Calculated properties

With r²SCAN+U, we obtain for BaMo(AsO$_{4}$)$_{2}$ [P-3, no. 147] a ratio of bulk modulus to shear modulus of 1.76, a P-wave velocity V$_{P}$ of 4.18 km s⁻¹, a transverse acoustic velocity of 2.38 km s⁻¹, an average elastic wave velocity v$_{m}$ of 2.64 km s⁻¹, a Debye temperature (Θ$_{D}$) of 322 K and a lower limit of lattice thermal conductivity of 0.83 W m⁻¹ K⁻¹. Calculations on Hf2ReRh [Fm-3m] with r2SCAN yield a shear modulus of 102 GPa and a Young's modulus of 262 GPa. Calculations on YMoN$_{3}$ [C2/c, no. 15] with r2SCAN yield a B of 44 GPa. With r²SCAN + SOC, we obtain for conduction electrons in Mg$_{2}$InPN$_{4}$ [Pmn2$_{1}$, no. 31] a Seebeck coefficient α for a doping density of 1e+18/cm³ at 300 K of -341 μV/K, a Seebeck coefficient α for a doping density of 1e+19/cm³ at 300 K of -158 μV/K and a Seebeck coefficient α for a doping density of 1e+20/cm³ at 300 K of -44 μV/K. Calculations on a tetragonal ZrO$_{2}$ (100)/monoclinic InTaO$_{4}$ (110) stack with r²SCAN+rVV10 yield a work of separation of 3.24 J/m^2, a d$_{min}$ (film–substrate) of 1.99 Å and an interface dipole potential step ΔV of -0.912 eV. With r²SCAN + SOC, we obtain for SiAsS [P-1, no. 2] an intrinsic electron or hole concentration at 900 K of 1.5e+16 cm^-3. Calculations on Sn2(CN2)3 [R3c] with r2SCAN yield a volume per atom of 15.5 Å3/atom. With r²SCAN with HSE06 band edges, we obtain for lanthanum on the tantalum site in Ba$_{2}$LaTaO$_{6}$ [P2$_{1}$/c, no. 14] (remark: further charges may be stable) a number of unpaired electrons in the -1 charge state of 1 and a number of unpaired electrons in the -2 charge state of 0.00. With r2SCAN, we obtain for MgH$_{2}$ [Pbca, no. 61] a shortest Mg–H bond length of 1.90 Å. With r2SCAN, we obtain for amorphous Al60Si40 oxide (remark: a learned potential made the glass) a DC dielectric constant of 6.40. Calculations on C$_{9}$H$_{16}$Cl$_{2}$NO$_{8}$Pr [P-1, no. 2] with r²SCAN+rVV10 yield a C$_{11}$ of 34.5 GPa, a C$_{12}$ of 16.0 GPa, a C$_{13}$ of 15.5 GPa, a C$_{22}$ of 30.6 GPa, a C$_{23}$ of 15.4 GPa and a C$_{33}$ of 45.3 GPa. Calculations on BiB3O6 [Pca21] with r2SCAN yield a Fröhlich coupling constant α for electrons of 4.43, an electron polaron binding energy E$_{p}$ of 279 meV, an electron effective mass including polaronic renormalisation of 6.4 m_0 and an average LO phonon energy of 59 meV. With HSE06, we obtain for PbHgZn$_{2}$Te$_{4}$ [P3m1, no. 156] a theoretical VBM–CBM gap of 1.24 eV. Calculations on TaRhPd [Cmcm, no. 63] with r2SCAN yield a Ta-5d N(E$_{F}$) per eV per Ta atom of 0.31, a Rh-4d N(E$_{F}$) per eV per Rh atom of 0.25 and a Pd-4d N(E$_{F}$) per eV per Pd atom of 0.061. With r2SCAN, we obtain for SrPdAl3 [Pnma] a Re ε$_{r}$ at 633 nm wavelength of -1.6 and an imaginary part of the dielectric constant at a wavelength of 633 nm of 18. Calculations on InSe [C2/m, no. 12] (+1.5% equibiaxial strain in (100), other strain components zero) with rVV10 (remark: doubtful: it relaxed to a cell whose proportions differ from the given one's by over 8%; without LO-TO splitting) yield a maximum zone-center phonon frequency (no LO-TO splitting) of 197 cm^-1. Measurements on unstrained InSe (γ (3R), R3m) find a highest zone-centre phonon of 225 cm⁻¹ (single crystal, A1 nonpolar mode, Raman scattering).